Simulation summary

Formula; Symmetry; Theory; G [GPa]; Young's modulus E [GPa]
SiBCP; R3m, #160; r2SCAN; 175; 401